Simulation summary

| Compound | Symmetry | Case | Theory | Remark | Result |
|---|---|---|---|---|---|
| Sc2PdZn3 | Fmmm, #69 | - | DFT-r2SCAN | - | enthalpy of formation -0.5 eV per atom |
| glassy La0.74Ti0.26O1.63 | - | - | r2SCAN+rVV10 | a learned potential made the glass; this method failed its lab check; its conductivities tend to be low | Allen-Feldman thermal conductivity at 600 K 0.854 W/mK |
| MnAu2Ga | Fm-3m, #225 | uniaxially strained by +1.2% along [110] | MACE-MPA-0 (machine-learned potential) | - | E_strained − E_unstrained 0.247 meV atom⁻¹; uniaxial stress (tension positive) 0.405 GPa |
| zircon (ZrSiO4) | - | La–N complex (La_Zr–N_O) | DFT-HSE06 | another spin is within 0.1 eV | μ_spin(q = 0) 2 μ_B |
| Ca3GeSe4 | Pmm2, #25 | at 300 kelvin | r2SCAN+rVV10 | - | 50% thermal conductivity accumulation frequency 88 1/cm; 90% thermal conductivity accumulation frequency 179 1/cm |
| BaAg4Ge2 | Cmmm, #65 | - | DFT-r2SCAN | metallic, and in good metals electrons carry most of the heat | B/G ratio 2.37; longitudinal elastic wave velocity (vl) 3.66 km s⁻¹; sound velocity vT (shear mode) 1.90 km s⁻¹; average sound speed v_avg 2.13 km s⁻¹; TD 228 K; κL,min 0.54 W/mK |
| CaCuRhF6 | P42nm, #102 | - | DFT-HSE06 | - | theoretical Eg^dir 1.70 eV; theoretical band-gap energy (incl. SOC) 1.70 eV |
| CdS0.125Te0.875–Zn0.25Cd0.6875Mg0.0625Te heterointerface on a (001) CdS0.125Te0.875 substrate | - | - | HSE06+SOC | - | conduction-band edge of Zn0.25Cd0.6875Mg0.0625Te above that of CdS0.125Te0.875 0.313 eV; valence-band edge of CdS0.125Te0.875 above that of Zn0.25Cd0.6875Mg0.0625Te -0.018 eV; theoretical band gap of CdS0.125Te0.875 1.146 eV; theoretical band gap of Zn0.25Cd0.6875Mg0.0625Te 1.441 eV |
| Ti2PdSi2 | P4/mbm, #127 | - | DFT-r2SCAN | - | Ti 3d projected DOS at the Fermi level (states/eV per Ti atom) 0.96; Pd 4d projected DOS at the Fermi level (states/eV per Pd atom) 0.21; Si 3p projected DOS at the Fermi level (states/eV per Si atom) 0.082 |
| alpha-O | C2/m, #12 | (100) plane strained biaxially by -4.5%, remaining dimensions unchanged | HSE06+D3(BJ) | - | magnetic moment per atom 1.0 μB/atom |
| TiNi4Cu | F-43m, #216 | - | SevenNet-0 (machine-learned potential) | - | lowest optical-branch frequency at the BZ center (negative for an imaginary mode) -44.53 1/cm |
| SrAg2In2 | C2/m, #12 | - | DFT-r2SCAN | - | ε2^inter(0.5 eV) 52; ε2^inter(0.75 eV) 32; ε2^inter(1 eV) 28; ε2^inter(1.25 eV) 30; ε2^inter(1.5 eV) 29; ε2^inter(2 eV) 12 |